MACE-MPA-0 (machine-learned potential) run on hexagonal tungsten trioxide in P6/mmm finished: unit cell volume = 188.4 Å³, number of formula units Z = 3
AM05 run on HfMgO6SrTi in F-43m finished: volume of the unit cell (Z = 4) = 500.3 Å³, volume per atom = 12.51 Å³
r2SCAN+U+rVV10 run on AlMoF6 in R-3 finished: cell volume (hexagonal axes, 24 atoms) = 283.2 Å³
DFT (r2SCAN) run on R8 germanium finished: cell volume (hexagonal axes) = 500.9 Å³, number of atoms in the cell = 24